Calculated properties

crystal  space group  theory  result
HfCo2  Fd-3m  GGA-PBEsol  unit-cell volume 312.8 Å³; number of atoms in the cell 24; volume per atom 13.03 Å³
delta-WN  P-6m2  r²SCAN  unit-cell volume (Z = 1) 20.36 Å³
Cu1 Gd1 Si1  No. 187  r²SCAN  unit-cell volume 57.72 Å³; number of formula units Z 1
O3 Sr1 Ta1  No. 140  HSE12s  unit-cell volume (20 atoms) 257.8 Å³
Ba1 La1 O6 Zr2  No. 123  MACE-MPA-0 (machine-learned potential)  unit-cell volume (Z = 1) 148.5 Å³
Pt3SbSe5  R3  r²SCAN  unit-cell volume (hexagonal axes, 27 atoms) 582.4 Å³; volume per atom 21.57 Å³
Bi1 Cu2 In2 Sb1  No. 115  DFT-LDA  unit-cell volume (6 atoms) 131.0 Å³
B1 scandium monoarsenide  -  GGA-PBE  unit-cell volume 165.4 Å³; number of formula units Z 4; volume per atom 20.67 Å³
HfMo2  Fd-3m  PBE0  unit-cell volume (24 atoms) 427.2 Å³; volume per atom 17.80 Å³
Cl7 Sb1 Zn1  No. 4  r2SCAN+rVV10  unit-cell volume (18 atoms) 467.5 Å³
Au3Zn  Immm  r²SCAN  unit-cell volume 133.9 Å³; number of atoms in the cell 8
Pb2 Sr1  No. 164  DFT-LDA  unit-cell volume 97.80 Å³; number of formula units Z 1